Ca₂MgO₃ in Immm / MACE-MPA-0 (machine-learned potential) / volume of the conventional unit cell: 152.5 Å³ / number of atoms in the cell: 12 / volume per atom: 12.71 Å³
SnCSi₂O₈ in Immm / MACE-MPA-0 (machine-learned potential) / volume of the conventional unit cell: 221.2 Å³ / number of atoms in the cell: 24